Ti$_{3}$Ta (Pmm2) | DFT-r2SCAN | DOS at E$_{F}$ 1.15 per eV per atom
Rb$_{3}$Cd$_{4}$F$_{12}$ (Im$\bar{3}$m) | DFT-r2SCAN | DOS at E$_{F}$ 0.31 per eV per atom
Th3P4-type Nd$_{3}$Te$_{4}$ | r²SCAN+rVV10 | DOS at E$_{F}$ 0.67 per eV per atom
Mo2RhPd (P4/mmm) | DFT-r2SCAN | DOS at E$_{F}$ 0.74 per eV per atom
Y5BiSb4 (R-3m) | r²SCAN+rVV10 | DOS at E$_{F}$ 0.12 per eV per atom
Gd$_{3}$CCl$_{3}$ (I4$_{1}$32) | DFT-r2SCAN | DOS at E$_{F}$ 0.24 per eV per atom
Cu$_{6}$ZnIn (P$\bar{6}$m2) | DFT-r2SCAN | DOS at E$_{F}$ 0.28 per eV per atom
ScZr$_{2}$Co$_{2}$ (P4/mbm) | DFT-r2SCAN | DOS at E$_{F}$ 0.92 per eV per atom
MgPtSi (Pnma) | DFT-r2SCAN | DOS at E$_{F}$ 0.28 per eV per atom
AgBiZnO$_{4}$ (Imma) | DFT-r2SCAN | DOS at E$_{F}$ 0.085 per eV per atom
tetragonal Ni2ErSi2 (I4/mmm) | DFT-r2SCAN | DOS at E$_{F}$ 0.60 per eV per atom
MnPdRh$_{2}$S$_{8}$ (P2/m) | DFT-r2SCAN | DOS at E$_{F}$ 0.49 per eV per atom
Nb$_{6}$NiIr (Pm$\bar{3}$) | DFT-r2SCAN | DOS at E$_{F}$ 0.72 per eV per atom
ZrNb$_{2}$Ru$_{3}$ (Cmmm) | DFT-r2SCAN | DOS at E$_{F}$ 0.95 per eV per atom
tetragonal Fe2TbGe2 (I4/mmm) | DFT-r2SCAN | DOS at E$_{F}$ 0.32 per eV per atom
Y5Rh19P12 (P-62m) | DFT-r2SCAN | DOS at E$_{F}$ 0.74 per eV per atom
La$_{2}$Ir$_{4}$SnAs$_{3}$ (P$\bar{4}$m2) | DFT-r2SCAN | DOS at E$_{F}$ 0.56 per eV per atom
Th2AlH4 (I4/mcm) | DFT-r2SCAN | DOS at E$_{F}$ 0.21 per eV per atom
Ti$_{4}$CuAg (P4/mmm) | DFT-r2SCAN | DOS at E$_{F}$ 0.57 per eV per atom
NiRuAs (P2$_{1}$/m) | DFT-r2SCAN | DOS at E$_{F}$ 0.53 per eV per atom
PdZn$_{4}$ (Cmmm) | DFT-r2SCAN | DOS at E$_{F}$ 0.24 per eV per atom
CrGeOS (Imm2) | r²SCAN+rVV10 | DOS at E$_{F}$ 0.37 per eV per atom
pyrochlore Bi$_{2}$Ru$_{2}$O$_{7}$ | DFT-r2SCAN | DOS at E$_{F}$ 0.24 per eV per atom
SrZn$_{6}$Si$_{2}$ (P4/mmm) | DFT-r2SCAN | DOS at E$_{F}$ 0.20 per eV per atom